Simulation summary

HfMn2Ta in Cmmm, no. 65 by PBEsol+DMFT -> γ 11.184 mJ/(mol K²)
CNVW in Pmn21, no. 31, with the lattice vectors of NbWCN by PBEsol+DMFT -> γ 1.172 mJ/(mol K²)
LaNi2P2 in I4/mmm by DFT-r2SCAN -> heat capacity at 50 K and constant volume 33.0 J/(mol K), heat capacity at 100 K and constant volume 71.0 J/(mol K), heat capacity at 200 K and constant volume 104.0 J/(mol K), heat capacity at 298 K and constant volume 114.5 J/(mol K), heat capacity at 600 K and constant volume 122.0 J/(mol K), heat capacity at 1000 K and constant volume 123.5 J/(mol K)
O14Tl3V5 in P31m, no. 157 by DFT-r2SCAN -> heat capacity at 50 K and constant volume 134 J/(mol K), heat capacity at 100 K and constant volume 222 J/(mol K), heat capacity at 200 K and constant volume 348 J/(mol K), heat capacity at 298 K and constant volume 416 J/(mol K), heat capacity at 600 K and constant volume 502 J/(mol K), heat capacity at 1000 K and constant volume 530 J/(mol K)
CaMgSb in I4/mmm, no. 139 by DFT-PBEsol -> softest optical mode frequency at q = 0 (negative if unstable) 72.39 cm⁻¹, mean coefficient of linear thermal expansion at room temperature 16.82 ppm/K, average Grüneisen parameter at room temperature 1.521, constant-pressure heat capacity at room temperature 73.50 J/(mol K), entropy at 298.15 K 107.91 J/(mol K)
telluronevskite (Bi3Se2Te) in P-3m1, no. 164 by r2SCAN+rVV10 -> hull distance 34 meV/atom, atomization energy per atom 2.88 eV atom⁻¹, total DOS at the Fermi energy 0.03 per eV per atom, bare Sommerfeld coefficient 0.36 mJ/(mol K²), calculated density 8.00 g cm⁻³, ΔHf (incl. SOC) -0.225 eV atom⁻¹
As2Ba2Mn2N in C2/m, no. 12 by PBEsol+DMFT -> γ 28.756 mJ/(mol K²)
MoSe2Te6V3 in P3m1, no. 156, with the lattice vectors of W3MoSe2Te6 by PBEsol+DMFT -> γ 56.02 mJ/(mol K²)
Ca4MgTe5 in R-3m by r2SCAN+rVV10 -> heat capacity at 50 K and constant volume 104 J/(mol K), heat capacity at 100 K and constant volume 187 J/(mol K), heat capacity at 200 K and constant volume 231 J/(mol K), heat capacity at 298 K and constant volume 241 J/(mol K), heat capacity at 600 K and constant volume 247 J/(mol K), heat capacity at 1000 K and constant volume 249 J/(mol K)
Rh3Cu2Ag2 in I4mm by PBEsol+DMFT -> γ 21.476 mJ/(mol K²)
B4CaHfRu6 in Pmmm, no. 47 by DFT-r2SCAN -> hull distance 65 meV/atom, atomization energy per atom 6.33 eV atom⁻¹, total DOS at the Fermi energy 0.58 per eV per atom, bare Sommerfeld coefficient 16.3 mJ/(mol K²), calculated density 9.37 g cm⁻³, ΔHf (incl. SOC) -0.410 eV atom⁻¹
Cd4Al6O12S in I-43m by DFT-r2SCAN -> phonon entropy Sph(50 K) 39 J/(mol K), phonon entropy Sph(100 K) 129 J/(mol K), phonon entropy Sph(200 K) 299 J/(mol K), phonon entropy Sph(298 K) 444 J/(mol K), phonon entropy Sph(600 K) 770 J/(mol K), phonon entropy Sph(1000 K) 1044 J/(mol K)
CaO6SbSr2 in P21/c, no. 14 by DFT-r2SCAN -> hull distance 45 meV/atom, atomization energy per atom 5.05 eV atom⁻¹, total DOS at the Fermi energy 0.44 per eV per atom, bare Sommerfeld coefficient 10.3 mJ/(mol K²), calculated density 5.02 g cm⁻³, ΔHf (incl. SOC) -2.524 eV atom⁻¹
Sc4Ga3Al in Pmm2 by DFT-r2SCAN -> hull distance 37 meV/atom, atomization energy per atom 4.13 eV atom⁻¹, total DOS at the Fermi energy 0.70 per eV per atom, bare Sommerfeld coefficient 13.20 mJ/(mol K²), calculated density 4.27 g cm⁻³
AsBa5I5 in C2/m, no. 12 by r2SCAN+rVV10 -> hull distance 29 meV/atom, atomization energy per atom 3.72 eV atom⁻¹, total DOS at the Fermi energy 0.44 per eV per atom, bare Sommerfeld coefficient 11.3 mJ/(mol K²), calculated density 4.79 g cm⁻³, ΔHf (incl. SOC) -1.754 eV atom⁻¹
CoMn4N5 in I4/m, no. 87 by r2SCAN, harmonic, at constant volume -> lattice specific heat at 298 K in the harmonic approximation (r2SCAN) 201 J/(mol K)
AlPd2Pt in P4/mmm, no. 123 by PBEsol+DMFT -> γ 6.188 mJ/(mol K²)
CaGa2Mg2Zn2 in R-3m, no. 166 by DFT-r2SCAN -> hull distance 15 meV/atom, atomization energy per atom 2.33 eV atom⁻¹, total DOS at the Fermi energy 0.23 per eV per atom, bare Sommerfeld coefficient 3.78 mJ/(mol K²), calculated density 4.25 g cm⁻³
Mo2S6Sn in P-3m1, no. 164 by PBEsol+DMFT -> γ 6.282 mJ/(mol K²)
CaGaMg4 in Pmma, no. 51 by DFT-r2SCAN -> hull distance 36 meV/atom, atomization energy per atom 2.13 eV atom⁻¹, total DOS at the Fermi energy 0.35 per eV per atom, bare Sommerfeld coefficient 4.86 mJ/(mol K²), calculated density 2.36 g cm⁻³
Eu2VO4 in I4/mmm by DFT-r2SCAN -> hull distance 0.0 meV/atom, atomization energy per atom 6.04 eV atom⁻¹, total DOS at the Fermi energy 1.00 per eV per atom, bare Sommerfeld coefficient 16.45 mJ/(mol K²), calculated density 7.75 g cm⁻³
Ru2ScSi in Fm-3m, no. 225 by DFT-r2SCAN -> hull distance 47 meV/atom, atomization energy per atom 6.03 eV atom⁻¹, total DOS at the Fermi energy 0.85 per eV per atom, bare Sommerfeld coefficient 8.04 mJ/(mol K²), calculated density 8.13 g cm⁻³
O2Pr2Se in P-3m1, no. 164 by DFT-r2SCAN -> phonon entropy Sph(50 K) 11.5 J/(mol K), phonon entropy Sph(100 K) 42.0 J/(mol K), phonon entropy Sph(200 K) 97.5 J/(mol K), phonon entropy Sph(298 K) 139.0 J/(mol K), phonon entropy Sph(600 K) 220.5 J/(mol K), phonon entropy Sph(1000 K) 283.0 J/(mol K)
full-Heusler GeMnRu2 by DFT-r2SCAN -> heat capacity at 50 K and constant volume 17.2 J/(mol K), heat capacity at 100 K and constant volume 55.2 J/(mol K), heat capacity at 200 K and constant volume 84.4 J/(mol K), heat capacity at 298 K and constant volume 92.4 J/(mol K), heat capacity at 600 K and constant volume 98.0 J/(mol K), heat capacity at 1000 K and constant volume 99.2 J/(mol K)
MgSnSb2 in I-42d by DFT-PBEsol -> softest optical mode frequency at q = 0 (negative if unstable) 35.83 cm⁻¹, mean coefficient of linear thermal expansion at room temperature 1.818 ppm/K, average Grüneisen parameter at room temperature 0.187, constant-pressure heat capacity at room temperature 95.20 J/(mol K), entropy at 298.15 K 166.68 J/(mol K)
LaAg2Si2 in I4/mmm by DFT-r2SCAN -> phonon entropy Sph(50 K) 21.0 J/(mol K), phonon entropy Sph(100 K) 63.5 J/(mol K), phonon entropy Sph(200 K) 129.5 J/(mol K), phonon entropy Sph(298 K) 174.5 J/(mol K), phonon entropy Sph(600 K) 258.5 J/(mol K), phonon entropy Sph(1000 K) 321.5 J/(mol K)
VPd9Zn2 in P4/mmm by DFT-r2SCAN -> hull distance 27 meV/atom, atomization energy per atom 4.04 eV atom⁻¹, total DOS at the Fermi energy 0.84 per eV per atom, bare Sommerfeld coefficient 23.8 mJ/(mol K²), calculated density 10.87 g cm⁻³
Co2Ni in I4/mmm by PBEsol+DMFT -> γ 49.20 mJ/(mol K²)
Mg2MoNbO6 in R3, no. 146 by r2SCAN+U -> heat capacity at 50 K and constant volume 15 J/(mol K), heat capacity at 100 K and constant volume 62 J/(mol K), heat capacity at 200 K and constant volume 145 J/(mol K), heat capacity at 298 K and constant volume 188 J/(mol K), heat capacity at 600 K and constant volume 231 J/(mol K), heat capacity at 1000 K and constant volume 242 J/(mol K)
GaVSe4 in P-1 by PBEsol+DMFT -> γ 9.486 mJ/(mol K²)
Rh5V4 in I4/mmm, no. 139 by DFT-r2SCAN -> hull distance 77 meV/atom, atomization energy per atom 5.46 eV atom⁻¹, total DOS at the Fermi energy 0.84 per eV per atom, bare Sommerfeld coefficient 17.73 mJ/(mol K²), calculated density 9.72 g cm⁻³
S2SnY3 in P-3m1, no. 164 by DFT-r2SCAN -> hull distance 86 meV/atom, atomization energy per atom 5.33 eV atom⁻¹, total DOS at the Fermi energy 0.60 per eV per atom, bare Sommerfeld coefficient 8.46 mJ/(mol K²), calculated density 5.22 g cm⁻³, ΔHf (incl. SOC) -1.744 eV atom⁻¹